{"compound": "copper aluminum selenide", "space_group": "R3m", "method": "r2SCAN meta-GGA", "ratio of bulk to shear moduli (K/G)": 2.36, "longitudinal acoustic velocity [km s⁻¹]": 4.56, "sound velocity v_T (shear mode) [km s⁻¹]": 2.37, "Debye-averaged speed of sound [km s⁻¹]": 2.65, "Debye temperature θ_D [K]": 283, "amorphous limit of the lattice thermal conductivity [W/m·K]": 0.66}